## triclinic W$_2$Mo$_8$AlNi (space group #2)
EAM (force field) results
cell volume V: 187.0 Å³
number of atoms in the cell: 12

## tetragonal ZnNiRuO$_4$ (space group #91)
r²SCAN+U results
cell volume (Z = 4): 298.8 Å³
volume per atom: 10.67 Å³

## Cd4SSeTe2 (space group I-42m)
DFT-PBEsol results
unit cell volume: 481.5 Å³
number of formula units Z: 2
volume per atom: 30.09 Å³

## monoclinic Sc$_4$ZrS (space group #15)
DFT (r2SCAN) results
volume of the conventional unit cell: 554.4 Å³
number of atoms in the cell: 24
volume per atom: 23.10 Å³

## orthorhombic CsRbCdSnTe$_4$ (space group #23)
PET-MAD-S 1.6+D3(BJ) (machine-learned potential) results
cell volume V: 597.9 Å³
number of atoms in the cell: 16

## tetragonal SnO$_2$ (space group #87)
DFT (r2SCAN) results
unit cell volume: 363.9 Å³
number of atoms in the cell: 24

## hexagonal ordered Zr$_{0.5}$Ti$_{0.5}$Cr$_2$ (space group #186)
DFT (r2SCAN) results
unit-cell volume (12 atoms): 171.0 Å³

## triclinic RbSnGaF$_6$ (space group #1)
DFT (r2SCAN) results
remark: doubtful
unit cell volume (Z = 1): 145.4 Å³
volume per atom: 16.16 Å³

## tetragonal NbRu$_2$Ni (space group #123)
DFT (r2SCAN) results
cell volume (Z = 1): 54.85 Å³
volume per atom: 13.71 Å³

## cubic NiAu$_7$ (space group #225)
DFT (r2SCAN) results
volume of the unit cell: 534.9 Å³
number of formula units Z: 4

## hexagonal Ti$_3$V$_2$Ge$_3$ (space group #193)
DFT (r2SCAN) results
conventional cell volume: 242.4 Å³
number of atoms in the cell: 16
volume per atom: 15.15 Å³

## TlGeF3 (space group R3m)
r²SCAN+rVV10 results
unit cell volume (hexagonal axes, Z = 3): 275.9 Å³

## cubic HfAl (space group #221)
DFT (r2SCAN) results
volume of the conventional unit cell (Z = 1): 37.14 Å³

## tetragonal Ti$_2$Ni$_2$GaBi (space group #122)
DFT (r2SCAN) results
cell volume (24 atoms): 401.2 Å³

## LaB3O6 (space group P63)
DFT (r2SCAN) results
cell volume V (Z = 2): 181.0 Å³
volume per atom: 9.050 Å³

## cubic LiMgAuSn (space group #216)
DFT (LDA) results
cell volume V (Z = 4): 280.0 Å³

## hexagonal Sc$_2$TlC (space group #194)
DFT-PBEsol results
cell volume V: 145.2 Å³
number of atoms in the cell: 8

## orthorhombic Hf$_2$ZrGeO$_8$ (space group #65)
DFT-PBEsol results
cell volume (Z = 2): 280.7 Å³

## rhombohedral BaRhCu$_2$ (space group #166)
hybrid DFT (HSE06) results
conventional cell volume (hexagonal axes): 262.0 Å³
number of formula units Z: 3

## triclinic Si$_4$As$_3$NO$_2$ (space group #1)
SevenNet-0 (machine-learned potential) results
unit cell volume (Z = 1): 182.5 Å³
volume per atom: 18.25 Å³

## Au1 Co2 Te4 (space group Fd-3m)
r²SCAN+rVV10 results
unit-cell volume (Z = 8): 1280 Å³
volume per atom: 22.86 Å³

## orthorhombic LaSb$_2$Se (space group #63)
rev-vdW-DF2 results
cell volume V: 468.8 Å³
number of formula units Z: 4

## Zr6Ru2LiZn3 (space group I4mm)
DFT-PBEsol results
unit cell volume: 419.8 Å³
number of atoms in the cell: 24
volume per atom: 17.49 Å³

## tetragonal MnMo (space group #129)
BEEF-vdW results
remark: not the ground state
cell volume V: 55.30 Å³
number of formula units Z: 2
volume per atom: 13.83 Å³